Simulation summary

r2SCAN meta-GGA predicts that FrPdIO₆ (space group P312, trigonal) has a volume of 18 Å³/atom.
r2SCAN meta-GGA gives Gd₂CBr (space group P6₃/mmc, hexagonal) a highest mode slope of 6.0 cm-1/GPa, a highest mode Gruneisen parameter of 1.14, a least Gruneisen parameter of modes from 50 cm-1 of 0.69 and a bulk modulus of 73 GPa.
r2SCAN meta-GGA predicts that MgNbB₄ (space group P6/mmm, hexagonal) has a mean Bader charge (Mg) of 1.68 e, a mean Bader charge (Nb) of 1.45 e and a mean Bader charge (B) of -0.78 e.
r2SCAN meta-GGA predicts that HfRhPd₂ (space group P4/mmm, tetragonal) has a volume of 16 Å³/atom.
HSE06 hybrid DFT predicts that O-site Cl in a-Hf₁₈.₁₈N₁₈.₁₈O₄₅.₄₅Si₁₈.₁₈ (site-averaged) (remark: this method failed its lab check in oxides; a learned potential made the glass; the carrier often lies away from the defect) has a transition level above valence band (+1/0) of 3.44 eV, a transition level below conduction band (+1/0) of 0.94 eV, a transition level above valence band (0/-1) of 3.01 eV, a transition level below conduction band (0/-1) of 1.37 eV, a transition level above valence band (+1/-1) of 3.23 eV and a transition level below conduction band (+1/-1) of 1.16 eV.
HSE06 hybrid DFT gives Sr₃Mn₂CmO₈ (space group Amm2, orthorhombic) a sizes of the largest moments within atomic spheres (Cm) of 6.47 μB and a sizes of the largest moments within atomic spheres (Mn) of 3.08 μB.
r2SCAN meta-GGA gives CaTa₂O₄ (space group P6̄m2, hexagonal) a formation energy of -2.9 eV/atom.
r2SCAN meta-GGA predicts that Mg₄HfPd₅ (space group P4/mmm, tetragonal) has an elastic constant (C11) of 101 GPa, an elastic constant (C12) of 75.1 GPa, an elastic constant (C13) of 102 GPa, an elastic constant (C33) of 133 GPa, an elastic constant (C44) of 53.9 GPa and an elastic constant (C66) of 61.3 GPa.
r2SCAN meta-GGA predicts that half-Heusler LiMgSb (space group F4̄3m, cubic) has a density of 3.48 g/cm³ and a cohesive energy of 2.65 eV/atom.
r²SCAN+rVV10 gives BaP₂ (space group P2₁/c, monoclinic) a shear modulus of 24 GPa and a Young's modulus of 60 GPa.
r²SCAN+U predicts that CoPdPt₂O₆ (space group Cmmm, orthorhombic) has a shear modulus of 76.7 GPa, a Young's modulus of 206 GPa, a Poisson ratio of 0.34, a density of 9.74 g/cm³, a hydrostatic bulk modulus of 217 GPa and a universal anisotropy index of 1.3.
r²SCAN+U+rVV10 predicts that Tl₃TiCl₆ (space group P2₁/c, monoclinic) has a mean Bader charge (Tl) of 0.76 e, a mean Bader charge (Ti) of 1.93 e and a mean Bader charge (Cl) of -0.70 e.
r²SCAN+rVV10 shifted to the HSE06 gap predicts that H₃S₂ (space group P1, triclinic) has an onset of direct absorption at 1 per μm of 5.01 eV, a computed onset above band gap of 0.35 eV, an onset of direct absorption at 10 per μm of 5.08 eV, a direct absorption at 589 nm of 0.00 per μm and an efficiency of an ideal solar cell 0.5 μm thick by direct absorption of 0.0 %.
PBE0 gives O-site N complexed with Mg-site Ti in MgO a binding energy (positive if they attract) (N_O(0) + Ti_Mg(+2) → N_O–Ti_Mg(+2)) of 0.31 eV, a binding energy (positive if they attract) (N_O(-1) + Ti_Mg(+2) → N_O–Ti_Mg(+1)) of 2.38 eV, a binding energy (positive if they attract) (N_O(-1) + Ti_Mg(+1) → N_O–Ti_Mg(0)) of 1.38 eV and a binding energy (positive if they attract) (N_O(-1) + Ti_Mg(0) → N_O–Ti_Mg(-1)) of 0.22 eV.
r2SCAN meta-GGA gives TiTaGe2As2 (space group P4mm) a formation energy of -0.5 eV/atom.
r2SCAN meta-GGA gives Y₆AgSe₅ (space group C2/m, monoclinic) an absorption of a small sphere in water (400 to 700 nm) of 36 μm²/μm³ and an absorption of a small sphere in water (700 to 1350 nm) of 6.7 μm²/μm³.